DFT results

AlFe5Si4 [No. 123] | DFT-r2SCAN | total magnetic moment: 0.00 μB per formula unit
Hf3Os2Pd2 [No. 139] | DFT-r2SCAN | net moment per formula unit: 0.00 μB
NiTiZn2 [No. 225] | DFT-r2SCAN | magnetic moment per formula unit: 0.00 μB
Li2TiS3 [Immm] | DFT-r2SCAN | net moment: 0.00 μB/formula unit
CrMn2S6Sn [No. 146] | DFT-HSE06 (remark: another spin order may be lower) | magnetic moment: 12.0 μB per formula unit
Au3Bi5Na2 [No. 36] | r2SCAN+rVV10 | net magnetic moment: 0.00 μB per formula unit
Rb3TiCl6 [R-3] | AK13 (remark: another spin order may be lower) | magnetic moment per formula unit: 1.0 μB
double perovskite Ba2MoO6Zn | r2SCAN+U | net magnetic moment: 0.00 μB/formula unit
K3Zn2GeAs3 [P3m1] | DFT-r2SCAN | magnetic moment: 0.00 μB/formula unit
Br2CoO3Sb2 [No. 2] | r2SCAN+rVV10 (remark: not the ground state) | magnetic moment per formula unit: 3.00 μB
KMgNiF7 [Imma] | DFT-r2SCAN | total magnetic moment per formula unit: 0.00 μB
Sr3CaRhO6 [R-3c] | DFT-r2SCAN | magnetic moment per formula unit: 1.00 μB
PPdS [No. 60] | DFT-r2SCAN | magnetic moment: 0.00 μB per formula unit
CoNi [No. 166] | PBEsol+SOC | net magnetic moment: 2.27 μB/formula unit
CsNb2O6 [No. 227] | DFT-r2SCAN | magnetic moment: 1.00 μB/formula unit
BeP2 [No. 141] | DFT-r2SCAN | total magnetization per formula unit: 0.00 μB
Pd2VTe3 [P21/m] | r2SCAN+rVV10 | magnetic moment per formula unit: 0.00 μB
MnNi4Zn3 [No. 166] | DFT-r2SCAN | magnetic moment per formula unit: 5.40 μB
Cu3Te4Ti [No. 215] | DFT-r2SCAN | total spin moment: 0.00 μB/formula unit
Fe3Ir2Y [No. 191] | DFT-r2SCAN | total magnetic moment per formula unit: 0.00 μB
MnNa2O7P2 [No. 15] | r2SCAN+U | net magnetic moment: 0.00 μB per formula unit
Be2N2Zn [No. 119] | BEEF-vdW | total magnetic moment per formula unit: 0.00 μB
CaCo7B16O32 [C2] | r2SCAN+U | net magnetic moment: 3.00 μB per formula unit
wurtzite-derived Mg2N3P | DFT-r2SCAN | total spin moment: 0.00 μB per formula unit